Cd2ZnTe2Se in Cmc21, Cd on Zn's site, in the growth that favours it most by r2SCAN+rVV10 with HSE06 band edges => ΔHf (EF = E_VBM + Eg/2) -0.05 eV